DFT results

formula; space group; method; remark; result
LiPd; P-6m2; revTPSS; -; "unit-cell volume 27.24 Å³; number of atoms in the cell 2"
InGa4As4Bi; Imm2; PET-MAD-S 1.6 (machine-learned potential); -; unit-cell volume (Z = 2) 512.9 Å³
LiLuO2; I4_1/amd; r2SCAN; -; "unit-cell volume 190.6 Å³; number of atoms in the cell 16"
magnesium metasilicate; Pm-3m; r2SCAN; -; "unit-cell volume 42.65 Å³; number of formula units Z 1"
Sr2TaNbO6; Fm-3m; r2SCAN+rVV10; -; "unit-cell volume 523.8 Å³; number of atoms in the cell 40"
Lu2Mg3Ti2GeO12; I4_1/acd; r2SCAN; -; "unit-cell volume 1824 Å³; number of atoms in the cell 160"
ZrNb3C3; R3m; r2SCAN+SOC; -; "unit-cell volume (hexagonal axes, 21 atoms) 273.2 Å³; volume per atom 13.01 Å³"
Rb3ErV2O8; P-3m1; r2SCAN; not the ground state; unit-cell volume (14 atoms) 243.5 Å³
Na2PdH2; I4/mmm; r2SCAN+rVV10; -; "unit-cell volume 138.4 Å³; number of formula units Z 2"
Mg4TaNbN6; C2; r2SCAN+D3(BJ)-ATM; -; unit-cell volume (24 atoms) 247.6 Å³
LiTl2AlCl6; Fm-3m; r2SCAN; -; "unit-cell volume (Z = 4) 938.4 Å³; volume per atom 23.46 Å³"
Ta4VMo; Amm2; MACE-MPA-0 (machine-learned potential); -; "unit-cell volume (Z = 2) 203.5 Å³; volume per atom 16.96 Å³"
La2CoNiSe6; R-3; LDA; -; "unit-cell volume (hexagonal axes) 607.6 Å³; number of atoms in the cell 30; volume per atom 20.25 Å³"
W2S3Se; Pm; PBE+D3(BJ); -; "unit-cell volume 216.9 Å³; number of formula units Z 2"
lithium boron nitride; P4_2/mnm; optB86b-vdW; -; "unit-cell volume 111.7 Å³; number of formula units Z 2"
AlB5P6; P-62m; GFN1-xTB (tight binding); -; unit-cell volume (Z = 1) 208.8 Å³
K2ZrWO6; P4/mmm; PBEsol; -; "unit-cell volume 132.1 Å³; number of formula units Z 1; volume per atom 13.21 Å³"
montebrasite (LiAl(PO4)(OH)); -; r2SCAN+D4; -; "unit-cell volume (18 atoms) 159.1 Å³; volume per atom 8.840 Å³"
V6AlP; Pm-3; SevenNet-l3i5 (machine-learned potential); -; "unit-cell volume 103.6 Å³; number of atoms in the cell 8"
MnCo2NiPt4; Fmm2; PBEsol; -; unit-cell volume (32 atoms) 421.9 Å³
Cu3Au-type Cu3Pt; -; r2SCAN; -; unit-cell volume (Z = 1) 50.01 Å³
TlCoAsO4; P2_1; r2SCAN+U; -; "unit-cell volume 453.6 Å³; number of atoms in the cell 28"
V2OTeI2; P4mm; rev-vdW-DF2; -; "unit-cell volume (Z = 1) 135.0 Å³; volume per atom 22.50 Å³"
CoPt2NiAl4; Cmmm; PBEsol; -; "unit-cell volume (Z = 2) 206.3 Å³; volume per atom 12.90 Å³"